Zr3MnSi2 (space group Pnma) by r²SCAN -> Drude plasma energy ħΩ_p 1.76 eV, v_F,rms 1.97 ×10⁵ m/s, electrical resistivity times electron MFP 34.0 ×10⁻¹⁶ Ω m², plasma frequency along the direction where it is lowest 1.68 eV, maximum plasma frequency 1.86 eV, ρλ product along the best axis 32.4 ×10⁻¹⁶ Ω m²
LaYGa (space group Pnma) by r²SCAN -> Drude plasma energy ħΩ_p 1.38 eV, v_F,rms 2.43 ×10⁵ m/s, electrical resistivity times electron MFP 66.2 ×10⁻¹⁶ Ω m², plasma frequency along the direction where it is lowest 1.33 eV, maximum plasma frequency 1.42 eV, ρλ product along the best axis 60.2 ×10⁻¹⁶ Ω m²
ZnIn6Sb2 (space group P-62m) by r2SCAN+rVV10 -> Drude plasma energy ħΩ_p 5.26 eV, v_F,rms 7.56 ×10⁵ m/s, electrical resistivity times electron MFP 14.4 ×10⁻¹⁶ Ω m², plasma frequency along the direction where it is lowest 4.92 eV, maximum plasma frequency 5.42 eV, ρλ product along the best axis 13.6 ×10⁻¹⁶ Ω m²
TaNb2In (space group Cmmm) by r²SCAN -> Drude plasma energy ħΩ_p 5.43 eV, v_F,rms 5.10 ×10⁵ m/s, electrical resistivity times electron MFP 9.12 ×10⁻¹⁶ Ω m², plasma frequency along the direction where it is lowest 4.22 eV, maximum plasma frequency 6.12 eV, ρλ product along the best axis 6.91 ×10⁻¹⁶ Ω m²
Ir2B (space group P63/mmc) by r²SCAN -> Drude plasma energy ħΩ_p 7.59 eV, v_F,rms 6.66 ×10⁵ m/s, electrical resistivity times electron MFP 6.07 ×10⁻¹⁶ Ω m², plasma frequency along the direction where it is lowest 6.11 eV, maximum plasma frequency 8.24 eV, ρλ product along the best axis 5.26 ×10⁻¹⁶ Ω m²
Bi11Sb (space group Cm) by r2SCAN+rVV10 -> Drude plasma energy ħΩ_p 1.84 eV, v_F,rms 7.71 ×10⁵ m/s, electrical resistivity times electron MFP 117 ×10⁻¹⁶ Ω m², plasma frequency along the direction where it is lowest 1.79 eV, maximum plasma frequency 1.89 eV, ρλ product along the best axis 115 ×10⁻¹⁶ Ω m²
Hf4RuRh3 (space group P4/mmm) by r²SCAN -> Drude plasma energy ħΩ_p 5.75 eV, v_F,rms 5.26 ×10⁵ m/s, electrical resistivity times electron MFP 8.27 ×10⁻¹⁶ Ω m², plasma frequency along the direction where it is lowest 5.59 eV, maximum plasma frequency 5.83 eV, ρλ product along the best axis 8.19 ×10⁻¹⁶ Ω m²
ScMgZr2 (space group Pmm2) by r²SCAN -> Drude plasma energy ħΩ_p 2.68 eV, v_F,rms 2.95 ×10⁵ m/s, electrical resistivity times electron MFP 21.4 ×10⁻¹⁶ Ω m², plasma frequency along the direction where it is lowest 1.89 eV, maximum plasma frequency 3.60 eV, ρλ product along the best axis 12.5 ×10⁻¹⁶ Ω m²
LaPt2Ge2 (space group P21/m) by r²SCAN -> Drude plasma energy ħΩ_p 4.40 eV, v_F,rms 5.55 ×10⁵ m/s, electrical resistivity times electron MFP 14.7 ×10⁻¹⁶ Ω m², plasma frequency along the direction where it is lowest 2.15 eV, maximum plasma frequency 5.25 eV, ρλ product along the best axis 10.5 ×10⁻¹⁶ Ω m²
Ni8Ir (space group I4/mmm) by r²SCAN -> Drude plasma energy ħΩ_p 5.58 eV, v_F,rms 3.70 ×10⁵ m/s, electrical resistivity times electron MFP 8.01 ×10⁻¹⁶ Ω m², plasma frequency along the direction where it is lowest 5.40 eV, maximum plasma frequency 5.66 eV, ρλ product along the best axis 7.77 ×10⁻¹⁶ Ω m²
Sr2CoIr (space group R3m) by r2SCAN+rVV10 -> Drude plasma energy ħΩ_p 2.91 eV, v_F,rms 4.10 ×10⁵ m/s, electrical resistivity times electron MFP 24.9 ×10⁻¹⁶ Ω m², plasma frequency along the direction where it is lowest 0.57 eV, maximum plasma frequency 3.54 eV, ρλ product along the best axis 16.8 ×10⁻¹⁶ Ω m²
HfAgAu2 (space group Fm-3m) by r²SCAN -> Drude plasma energy ħΩ_p 6.20 eV, v_F,rms 7.15 ×10⁵ m/s, electrical resistivity times electron MFP 9.79 ×10⁻¹⁶ Ω m²
CaCuSi (space group Imm2) by r²SCAN -> Drude plasma energy ħΩ_p 3.34 eV, v_F,rms 4.92 ×10⁵ m/s, electrical resistivity times electron MFP 23.4 ×10⁻¹⁶ Ω m², plasma frequency along the direction where it is lowest 2.42 eV, maximum plasma frequency 4.39 eV, ρλ product along the best axis 13.3 ×10⁻¹⁶ Ω m²
Ca2AuZnSn2 (space group P-6m2) by r²SCAN -> Drude plasma energy ħΩ_p 3.82 eV, v_F,rms 5.13 ×10⁵ m/s, electrical resistivity times electron MFP 20.3 ×10⁻¹⁶ Ω m², plasma frequency along the direction where it is lowest 3.65 eV, maximum plasma frequency 4.13 eV, ρλ product along the best axis 15.5 ×10⁻¹⁶ Ω m²
SrPd2Al9 (space group P6/mmm) by r²SCAN -> Drude plasma energy ħΩ_p 4.11 eV, v_F,rms 6.30 ×10⁵ m/s, electrical resistivity times electron MFP 19.9 ×10⁻¹⁶ Ω m², plasma frequency along the direction where it is lowest 3.91 eV, maximum plasma frequency 4.47 eV, ρλ product along the best axis 17.9 ×10⁻¹⁶ Ω m²
FeIr5 (space group P4/mmm) by r²SCAN -> Drude plasma energy ħΩ_p 6.06 eV, v_F,rms 4.90 ×10⁵ m/s, electrical resistivity times electron MFP 7.21 ×10⁻¹⁶ Ω m², plasma frequency along the direction where it is lowest 4.47 eV, maximum plasma frequency 6.72 eV, ρλ product along the best axis 6.08 ×10⁻¹⁶ Ω m²
Mg2PtGa (space group P63/mmc) by r²SCAN -> Drude plasma energy ħΩ_p 5.50 eV, v_F,rms 8.63 ×10⁵ m/s, electrical resistivity times electron MFP 15.2 ×10⁻¹⁶ Ω m², plasma frequency along the direction where it is lowest 2.87 eV, maximum plasma frequency 6.43 eV, ρλ product along the best axis 11.9 ×10⁻¹⁶ Ω m²
BaCuZn4 (space group C2/m) by r²SCAN -> Drude plasma energy ħΩ_p 3.58 eV, v_F,rms 4.89 ×10⁵ m/s, electrical resistivity times electron MFP 20.1 ×10⁻¹⁶ Ω m², plasma frequency along the direction where it is lowest 3.31 eV, maximum plasma frequency 4.02 eV, ρλ product along the best axis 16.3 ×10⁻¹⁶ Ω m²
Remeika phase Sr3Rh4Sn13 by r²SCAN -> Drude plasma energy ħΩ_p 2.38 eV, v_F,rms 3.26 ×10⁵ m/s, electrical resistivity times electron MFP 31.5 ×10⁻¹⁶ Ω m²
Pr2Zn17 (space group P63/mmc) by r²SCAN -> Drude plasma energy ħΩ_p 3.87 eV, v_F,rms 6.39 ×10⁵ m/s, electrical resistivity times electron MFP 22.5 ×10⁻¹⁶ Ω m², plasma frequency along the direction where it is lowest 3.79 eV, maximum plasma frequency 4.04 eV, ρλ product along the best axis 20.8 ×10⁻¹⁶ Ω m²
BaAg2Ga6 (space group Immm) by r²SCAN -> Drude plasma energy ħΩ_p 4.39 eV, v_F,rms 7.23 ×10⁵ m/s, electrical resistivity times electron MFP 19.8 ×10⁻¹⁶ Ω m², plasma frequency along the direction where it is lowest 3.77 eV, maximum plasma frequency 4.76 eV, ρλ product along the best axis 16.0 ×10⁻¹⁶ Ω m²
CaPt5B2 (space group Immm) by r²SCAN -> Drude plasma energy ħΩ_p 4.71 eV, v_F,rms 6.39 ×10⁵ m/s, electrical resistivity times electron MFP 16.0 ×10⁻¹⁶ Ω m², plasma frequency along the direction where it is lowest 4.05 eV, maximum plasma frequency 5.33 eV, ρλ product along the best axis 13.6 ×10⁻¹⁶ Ω m²
Sr2CeTi2O7 (space group I4/mmm) by r2SCAN+U -> Drude plasma energy ħΩ_p 1.44 eV, v_F,rms 2.24 ×10⁵ m/s, electrical resistivity times electron MFP 73.7 ×10⁻¹⁶ Ω m², plasma frequency along the direction where it is lowest 0.01 eV, maximum plasma frequency 1.77 eV, ρλ product along the best axis 49.1 ×10⁻¹⁶ Ω m²
Sc5PtAu2 (space group Pbam) by r²SCAN -> Drude plasma energy ħΩ_p 2.17 eV, v_F,rms 2.19 ×10⁵ m/s, electrical resistivity times electron MFP 24.9 ×10⁻¹⁶ Ω m², plasma frequency along the direction where it is lowest 1.33 eV, maximum plasma frequency 2.73 eV, ρλ product along the best axis 17.5 ×10⁻¹⁶ Ω m²
MgZrNiCu (space group F-43m) by r²SCAN -> Drude plasma energy ħΩ_p 4.89 eV, v_F,rms 4.27 ×10⁵ m/s, electrical resistivity times electron MFP 9.33 ×10⁻¹⁶ Ω m²
Ca2Pd2Pt (space group C2/c) by r²SCAN -> Drude plasma energy ħΩ_p 3.05 eV, v_F,rms 4.73 ×10⁵ m/s, electrical resistivity times electron MFP 27.0 ×10⁻¹⁶ Ω m², plasma frequency along the direction where it is lowest 2.64 eV, maximum plasma frequency 3.62 eV, ρλ product along the best axis 18.3 ×10⁻¹⁶ Ω m²
Zn12InAl6 (space group R-3m) by r²SCAN -> Drude plasma energy ħΩ_p 5.70 eV, v_F,rms 7.92 ×10⁵ m/s, electrical resistivity times electron MFP 12.9 ×10⁻¹⁶ Ω m², plasma frequency along the direction where it is lowest 5.39 eV, maximum plasma frequency 5.85 eV, ρλ product along the best axis 12.3 ×10⁻¹⁶ Ω m²
CaAu6Zn4 (space group P-6m2) by r²SCAN -> Drude plasma energy ħΩ_p 5.61 eV, v_F,rms 8.15 ×10⁵ m/s, electrical resistivity times electron MFP 13.4 ×10⁻¹⁶ Ω m², plasma frequency along the direction where it is lowest 5.61 eV, maximum plasma frequency 5.62 eV, ρλ product along the best axis 12.9 ×10⁻¹⁶ Ω m²
Sc3AgAl2 (space group P4/mmm) by r²SCAN -> Drude plasma energy ħΩ_p 3.32 eV, v_F,rms 3.40 ×10⁵ m/s, electrical resistivity times electron MFP 17.1 ×10⁻¹⁶ Ω m², plasma frequency along the direction where it is lowest 3.25 eV, maximum plasma frequency 3.45 eV, ρλ product along the best axis 14.6 ×10⁻¹⁶ Ω m²
Y3Nb2Al9 (space group Immm) by r²SCAN -> Drude plasma energy ħΩ_p 1.92 eV, v_F,rms 2.44 ×10⁵ m/s, electrical resistivity times electron MFP 36.1 ×10⁻¹⁶ Ω m², plasma frequency along the direction where it is lowest 1.53 eV, maximum plasma frequency 2.27 eV, ρλ product along the best axis 27.2 ×10⁻¹⁶ Ω m²
Nd7Pt3 (space group P63mc) by r²SCAN -> Drude plasma energy ħΩ_p 1.77 eV, v_F,rms 1.87 ×10⁵ m/s, electrical resistivity times electron MFP 31.4 ×10⁻¹⁶ Ω m², plasma frequency along the direction where it is lowest 1.69 eV, maximum plasma frequency 1.93 eV, ρλ product along the best axis 25.5 ×10⁻¹⁶ Ω m²
Mg3Cu4P4 (space group Immm) by r²SCAN -> Drude plasma energy ħΩ_p 2.76 eV, v_F,rms 4.54 ×10⁵ m/s, electrical resistivity times electron MFP 31.2 ×10⁻¹⁶ Ω m², plasma frequency along the direction where it is lowest 2.17 eV, maximum plasma frequency 3.14 eV, ρλ product along the best axis 24.7 ×10⁻¹⁶ Ω m²